With PET-OMat-S (machine-learned potential), we obtain for NbSiBi (P4/nmm) a unit cell volume of 119.6 Å³ and a number of atoms in the cell of 6.
With HSE06, we obtain for ZnAuSr (Pnma) a volume of the conventional unit cell of 292.5 Å³ and a number of atoms in the cell of 12.
Calculations on TbGdO2S (P3m1) with r2SCAN yield a unit-cell volume of 84.50 Å³ and a number of formula units Z of 1.
Calculations on RhCaAs (P213) with PBEsol yield a conventional cell volume (12 atoms) of 254.0 Å³ and a volume per atom of 21.17 Å³.
Calculations on Sn8NiCa2 (P4/mmm) with r2SCAN yield a cell volume (11 atoms) of 273.4 Å³ and a volume per atom of 24.85 Å³.
With PBE+D3(BJ), we obtain for NbTaLi2As2Cl2 (P-6m2) a unit cell volume of 390.9 Å³, a number of formula units Z of 3 and a volume per atom of 16.29 Å³.
Calculations on AgPdCa (Imma) with r2SCAN yield a cell volume of 241.7 Å³, a number of atoms in the cell of 12 and a volume per atom of 20.14 Å³.
With MACE-MPA-0 (machine-learned potential), we obtain for ZrHfPb2O6 (Fm-3m) a conventional cell volume of 585.2 Å³, a number of formula units Z of 4 and a volume per atom of 14.63 Å³.
With r2SCAN, we obtain for AlZn2NaO4 (I-42m) a volume of the unit cell of 187.8 Å³ and a number of atoms in the cell of 16.
Calculations on Sn2Sc7Te2 (Imm2) with r2SCAN yield a volume of the conventional unit cell of 533.4 Å³ and a number of atoms in the cell of 22.
With HSE06, we obtain for Ir2Cd2RbKCl12 (C2) a conventional cell volume of 1062 Å³ and a number of formula units Z of 2.
With r2SCAN, we obtain for CsIn(CO3)2 (R-3) a unit cell volume (hexagonal axes, 30 atoms) of 455.7 Å³.
Calculations on AuLiF6 (P-31c) with r2SCAN yield a unit cell volume of 192.6 Å³ and a number of atoms in the cell of 16.
With r2SCAN+rVV10, we obtain for ThPrSbS (P63mc) a unit cell volume of 225.3 Å³ and a number of atoms in the cell of 8.
With r2SCAN, we obtain for Sc4YN5 (I4/m) a cell volume (Z = 2) of 242.8 Å³.
Calculations on AlPdTiAs (Pmn21) with PBE yield a unit-cell volume (8 atoms) of 136.7 Å³.
Calculations on GaAuMg4 (I422) with HSE06 yield a conventional cell volume of 244.1 Å³ and a number of atoms in the cell of 12.
With r2SCAN+rVV10, we obtain for Al2Te5 (C2/m) a unit cell volume of 454.9 Å³ and a number of formula units Z of 2.
Calculations on SrAs3 (C2/m) with PBEsol yield a unit cell volume (Z = 4) of 389.0 Å³ and a volume per atom of 24.32 Å³.
With r2SCAN, we obtain for TiAlN (P3m1) a cell volume V (12 atoms) of 147.4 Å³.
Calculations on VTiCoS4 (Imma) with r2SCAN yield a unit-cell volume of 497.6 Å³ and a number of atoms in the cell of 28.
With PET-MAD-S 1.6 (machine-learned potential), we obtain for Zr3MnO (Cmcm) a unit-cell volume (Z = 4) of 322.4 Å³ and a volume per atom of 16.12 Å³.
Calculations on Ni6ScP4 (P-6m2) with SevenNet-l3i5 (machine-learned potential) yield a unit cell volume (11 atoms) of 132.4 Å³.
With PET-OMAD-S (machine-learned potential), we obtain for Ca3Si5 (P-62m) a unit cell volume (8 atoms) of 170.3 Å³.
Calculations on InMo3O9 (P6mm) with PET-OMat-S (machine-learned potential) yield a unit cell volume (Z = 1) of 192.9 Å³ and a volume per atom of 14.84 Å³.
Calculations on MgTi3N2 (P63/mmc) with r2SCAN yield a volume of the unit cell of 155.0 Å³ and a number of atoms in the cell of 12.
Calculations on HfBa2O4 (Pbam) with HSE12 yield a volume of the unit cell (Z = 2) of 234.0 Å³.
Calculations on FeLiF4 (P-1) with r2SCAN yield a volume of the conventional unit cell (Z = 3) of 199.1 Å³.
With HSE06, we obtain for AlCuSi2P4 (I-4) a conventional cell volume of 296.3 Å³ and a number of atoms in the cell of 16.
Calculations on Cu4NiRh (P4/mmm) with MACE-MPA-0 (machine-learned potential) yield a volume of the unit cell (6 atoms) of 73.70 Å³ and a volume per atom of 12.28 Å³.
With r2SCAN, we obtain for VTiO4 (Imm2) a cell volume (12 atoms) of 134.1 Å³.
Calculations on Ga3Al2N5 (R3m) with PBEsol yield a volume of the conventional unit cell (hexagonal axes) of 330.6 Å³, a number of formula units Z of 3 and a volume per atom of 11.02 Å³.